Simulation summary

With r2SCAN+rVV10, we obtain for CsVBr3 (space group P63/mmc) a conventional cell volume (10 atoms) of 306.2 Å³ and a volume per atom of 30.62 Å³.

With DFT (PBEsol), we obtain for Sr₂BiTaO₆ (space group R-3, rhombohedral) a conventional cell volume (hexagonal axes, 30 atoms) of 438.6 Å³.

With DFT (PBEsol), we obtain for RhSbO₄ (space group I4₁md, tetragonal) a conventional cell volume of 267.9 Å³, a number of atoms in the cell of 24 and a volume per atom of 11.16 Å³.

With LDA+U, we obtain for spinel manganese thiochromite (space group Fd-3m, cubic) (remark: not the ground state) a conventional cell volume of 1011 Å³ and a number of atoms in the cell of 56.

With r2SCAN meta-GGA, we obtain for NaMgP (space group P4/nmm, tetragonal) a conventional cell volume (Z = 2) of 126.9 Å³ and a volume per atom of 21.14 Å³.

Calculations on Ca4Ni3C5 (space group C2/m) with r2SCAN meta-GGA yield a conventional cell volume (Z = 2) of 406.8 Å³.

Calculations on Rb₃AgO₂ (space group R-3c, rhombohedral) with SevenNet-0 (machine-learned potential) yield a conventional cell volume (hexagonal axes, 36 atoms) of 952.4 Å³.

With PET-OMat-S (machine-learned potential), we obtain for CoNi₃Cu₄ (space group Fmm2, orthorhombic) a conventional cell volume of 361.3 Å³ and a number of atoms in the cell of 32.

With r2SCAN+D3(BJ), we obtain for NbMoSe₄ (space group Pmmn, orthorhombic) a conventional cell volume (12 atoms) of 254.5 Å³.

With MACE-MPA-0 (machine-learned potential), we obtain for bixbyite-type alumina a conventional cell volume of 720.2 Å³ and a number of atoms in the cell of 80.

With HSE06 hybrid DFT, we obtain for LaIrGe (space group P4/nmm, tetragonal) a conventional cell volume (6 atoms) of 134.4 Å³ and a volume per atom of 22.40 Å³.

With GFN1-xTB (tight binding), we obtain for Co₃NiSi₈ (space group R-3m, rhombohedral) a conventional cell volume (hexagonal axes, Z = 3) of 501.0 Å³.